Computed values

## inverse perovskite La₃InO
r2SCAN results
cell volume (5 atoms): 131.5 Å³